DFT results

Calculations on HfZrSi$_{2}$O$_{8}$ [#119] with PET-OMat-S (machine-learned potential) yield a unit cell volume of 266.0 Å³ and a number of formula units Z of 2.